First-principles data

Ca2Ge3O8 in C2/m, vacancy on the oxygen sublattice (V(O)), lattice site 8j, frac. coords. 0.1 0.22 0.89, grown under conditions where the defect forms most readily / r2SCAN with HSE06 band edges (remark: further charges may be stable) / formation energy with the Fermi level at midgap 1.25 eV
Cd(CH4N2S)2(SCN)2·2H2O in P-1, H vacancy, site 2i at 0.07 0.38 0.34, in equilibrium with the phases into which the crystal would decompose / r2SCAN+rVV10 with HSE06 band edges (remark: further charges may be stable) / formation energy with the Fermi level at midgap 1.17 eV
Sr2In2O5 in C2/m, substitutional lithium impurity at the strontium site (Li(Sr)), under the most favorable growth conditions for the defect / r2SCAN with HSE06 band edges (remark: further charges may be stable) / formation energy with the Fermi level at midgap 0.89 eV
Zn2Si2SbAs3 in C2, hydrogen in an interstitial position (H(i)), under the most favorable growth conditions for the defect / r2SCAN with HSE06 band edges / formation energy with the Fermi level at midgap 1.65 eV
orthorhombic GeS in Pnma, substitutional aluminum impurity at the germanium site (Al(Ge)), under the most favorable growth conditions for the defect / r2SCAN+rVV10 with HSE06 band edges / formation energy with the Fermi level at midgap 1.74 eV
AgMg2GaS4 in I-42m, interstitial H, in the growth that favours it most / r2SCAN with HSE06 band edges / formation energy with the Fermi level at midgap 1.55 eV
SrGeTeO6 in P312, vacancy on the oxygen sublattice (V(O)), under the most favorable growth conditions for the defect / r2SCAN with HSE06 band edges (remark: further charges may be stable) / formation energy with the Fermi level at midgap 1.54 eV
NaPrTe2 in Fd-3m, substitutional neodymium impurity at the praseodymium site (Nd(Pr)), under the most favorable growth conditions for the defect / r2SCAN+rVV10 with HSE06 band edges / formation energy with the Fermi level at midgap 0.01 eV
Ca3(BO3)2 in R-3c, La on Ca's site, in the growth that favours it most / r2SCAN with HSE06 band edges (remark: further charges may be stable) / formation energy with the Fermi level at midgap -0.33 eV
Ag2SnTe2Se in Cmc21, silver-on-tin antisite defect (Ag(Sn)), under the most favorable growth conditions for the defect / r2SCAN+rVV10 with HSE06 band edges (remark: further charges may be stable) / formation energy with the Fermi level at midgap 1.25 eV
hexagonal MoTe2, substitutional rhenium impurity at the molybdenum site (Re(Mo)), under the most favorable growth conditions for the defect / r2SCAN+rVV10 with HSE06 band edges / formation energy with the Fermi level at midgap 0.78 eV
tetragonal perovskite SrHfO3, interstitial strontium (Sr(i)), under the most favorable growth conditions for the defect / r2SCAN with HSE06 band edges (remark: The perfect crystal gains by a distortion that a defect or a carrier set off in another calculation, so it is probably unstable at 0 K, and these numbers are for the undistorted form) / formation energy with the Fermi level at midgap 3.03 eV